Calculated properties

crystal	symmetry	theory	result
CsBiS₂	R3m, No. 160	GGA-PBEsol	cell volume (hexagonal axes, Z = 3) 356.3 Å³
Ni3PdAg	C2/c	SevenNet-l3i5 (machine-learned potential)	conventional cell volume 265.5 Å³; number of atoms in the cell 20
ZrV₃O₈	Cm, No. 8	GGA-PBEsol	unit-cell volume (Z = 2) 288.8 Å³
VTaFe4	F-43m	SevenNet-0 (machine-learned potential)	cell volume (Z = 4) 290.4 Å³
diarsenic pentasulfide	Fdd2, No. 43	r²SCAN+rVV10	cell volume V (Z = 8) 1542 Å³
LaW₂Si₂C	P4/mmm, No. 123	r²SCAN+SOC	volume of the unit cell (Z = 1) 98.22 Å³
SrMgAg₄Sn₂	R3̄m, No. 166	r2SCAN meta-GGA	cell volume V (hexagonal axes, 24 atoms) 538.3 Å³
ordered Hf₀.₅Ti₀.₅O₂	Pc, No. 7	GGA-PBEsol	unit cell volume 126.4 Å³; number of atoms in the cell 12; volume per atom 10.53 Å³
RbSn₁₂Te₁₂I	R3̄, No. 148	r²SCAN+rVV10	conventional cell volume (hexagonal axes) 2588 Å³; number of atoms in the cell 78
Sr₃SiO₄I₂	C2/c, No. 15	GGA-PBE	unit cell volume (40 atoms) 937.6 Å³
RuCd₆	Fm3̄m, No. 225	r2SCAN meta-GGA	unit cell volume (Z = 4) 576.8 Å³
AgGe₂As₃	Cc, No. 9	r2SCAN meta-GGA	unit cell volume 573.3 Å³; number of atoms in the cell 24
CaTiNbIr2	I-4m2	r²SCAN-L	unit cell volume 201.9 Å³; number of atoms in the cell 10
La₂Ir₄Ga₃Al	P4̄m2, No. 115	r2SCAN meta-GGA	unit cell volume 189.0 Å³; number of formula units Z 1; volume per atom 18.90 Å³
TbNi9Ge4	I4/mcm	GGA-PBE	unit-cell volume (56 atoms) 735.3 Å³; volume per atom 13.13 Å³
Cu₂HgSnTeSe₃	Cm, No. 8	PET-OMat-S (machine-learned potential)	unit cell volume 429.4 Å³; number of atoms in the cell 16; volume per atom 26.84 Å³
Co₂Ni₂PtSi₃	Pm, No. 6	GGA-PBE	volume of the unit cell 99.43 Å³; number of formula units Z 1; volume per atom 12.43 Å³
K₆PdSn₂	R3̄m, No. 166	r2SCAN meta-GGA	volume of the conventional unit cell (hexagonal axes) 1063 Å³; number of atoms in the cell 27
Ir₂TiSn	I4/mmm, No. 139	r2SCAN meta-GGA	volume of the unit cell 125.8 Å³; number of formula units Z 2
LiRuPdIn	F-43m	PET-OMat-S (machine-learned potential)	conventional cell volume 248.6 Å³; number of atoms in the cell 16
1T'-TaTe2	C2/m	PBE+D3(BJ)	unit cell volume 453.8 Å³; number of formula units Z 6
AuPaBr₆	P1̄, No. 2	r²SCAN+rVV10	cell volume V 263.3 Å³; number of formula units Z 1; volume per atom 32.91 Å³
TiTaAl₂	P4/mmm, No. 123	GGA-PBEsol	volume of the conventional unit cell 64.24 Å³; number of formula units Z 1
CsSiTe₂	P4₂/nmc, No. 137	r2SCAN meta-GGA	cell volume 1423 Å³; number of formula units Z 8